Calculated properties

CoRuGaAl in F-43m was studied in r2SCAN, where its cell volume equals 200.6 Å³ and its number of formula units Z equals 4.
TiTaMo2Ge2 in P4mm was studied in MS-B86bl, where its unit cell volume (6 atoms) equals 96.25 Å³.
Within rigid-ion Morse (force field), BaCaZr2O6 in Cmmm is found to have a volume of the conventional unit cell (20 atoms) of 283.9 Å³.
Within r2SCAN, Ge4W3N9 in P-6m2 is found to have a volume of the unit cell of 181.0 Å³ and a number of atoms in the cell of 16.
Within HSE06, Al3InS4Se2 in Cm is found to have a conventional cell volume (20 atoms) of 526.3 Å³ and a volume per atom of 26.32 Å³.
KFePdF6 in Pmmm was studied in r²SCAN+U, where its volume of the unit cell equals 405.3 Å³, its number of atoms in the cell equals 27 and its volume per atom equals 15.01 Å³.
Within r2SCAN, ZrTa3C4 in Pm-3m is found to have a volume of the unit cell (8 atoms) of 92.35 Å³.
Within LDA, SnC in P-6m2 is found to have a unit-cell volume of 71.29 Å³ and a number of atoms in the cell of 4.
LiCa2Tl in Fm-3m was studied in r2SCAN, where its unit cell volume (Z = 4) equals 454.9 Å³ and its volume per atom equals 28.43 Å³.
Within r²SCAN+rVV10, CsKAl6O4N4 in P-42_1m is found to have a cell volume of 422.7 Å³ and a number of formula units Z of 2.
chalcopyrite CuGaTe2 was studied in PET-OMAD-S (machine-learned potential), where its unit cell volume (Z = 4) equals 430.8 Å³.
Within rev-vdW-DF2, PbSn3Se2S2 in Pm is found to have a unit cell volume of 211.1 Å³ and a number of formula units Z of 1.
TiO2 in C2/m was studied in r2SCAN, where its unit cell volume equals 780.0 Å³, its number of atoms in the cell equals 60 and its volume per atom equals 13.00 Å³.
Within SOGGA, LiCuSnTe3 in P21/m is found to have a unit cell volume (Z = 2) of 305.4 Å³ and a volume per atom of 25.45 Å³.
HgZn4Te5 in I-4 was studied in HSEsol, where its volume of the conventional unit cell equals 580.2 Å³, its number of formula units Z equals 2 and its volume per atom equals 29.01 Å³.
Within PBE, GeSn2SiO8 in Pmmm is found to have a unit cell volume (12 atoms) of 128.3 Å³ and a volume per atom of 10.69 Å³.
Within r2SCAN, Ba2Sb2Se5 in P2_1/c is found to have a unit cell volume of 592.2 Å³ and a number of atoms in the cell of 18.
CdV2O6 in Pm was studied in r²SCAN+rVV10, where its cell volume equals 122.4 Å³ and its number of formula units Z equals 1.
HfZrMo2N4 in P2/m was studied in r2SCAN, where its unit cell volume (8 atoms) equals 88.03 Å³.
Be2SnSiN4 in I-4 was studied in SevenNet-0+D3(BJ) (machine-learned potential), where its unit cell volume equals 153.2 Å³, its number of formula units Z equals 2 and its volume per atom equals 9.573 Å³.
RbLi2AsI6 in R-3 was studied in r²SCAN+rVV10, where its unit cell volume (hexagonal axes, 30 atoms) equals 1173 Å³.
Within PBEsol, TiZn7 in Fm-3m is found to have a volume of the unit cell (32 atoms) of 461.9 Å³.
Cs2Ge2Br3I3 in Cm was studied in PET-OMat-S (machine-learned potential), where its unit cell volume equals 861.1 Å³, its number of atoms in the cell equals 20 and its volume per atom equals 43.05 Å³.
Within PBEsol, CsAuHgO2 in Cmme is found to have a volume of the unit cell of 434.3 Å³, a number of atoms in the cell of 20 and a volume per atom of 21.71 Å³.
Cd4Zn11TiSe16 in I-42m was studied in r2SCAN, where its cell volume (64 atoms) equals 1563 Å³ and its volume per atom equals 24.42 Å³.
Within LDA, Ba2PdH4 in I4/mmm is found to have a cell volume V (Z = 2) of 228.4 Å³.
Re3Os4N in P-6m2 was studied in r2SCAN, where its conventional cell volume equals 105.0 Å³ and its number of atoms in the cell equals 8.
Mg2SeTe in P3m1 was studied in CHGNet 0.3.0 (machine-learned potential), where its conventional cell volume equals 122.3 Å³, its number of formula units Z equals 1 and its volume per atom equals 30.56 Å³.
Within PBEsol, HfSnNO in R3m is found to have a unit cell volume (hexagonal axes) of 187.8 Å³ and a number of formula units Z of 3.
Within r2SCAN, Mg2Al7O in R-3m is found to have a unit-cell volume (hexagonal axes) of 459.6 Å³ and a number of formula units Z of 3.
Within optB88-vdW, Pt3Au5 in R-3m is found to have a cell volume (hexagonal axes, 24 atoms) of 409.4 Å³ and a volume per atom of 17.06 Å³.
Ag2AuSn in Pmmn was studied in PBEsol, where its volume of the conventional unit cell (8 atoms) equals 146.0 Å³.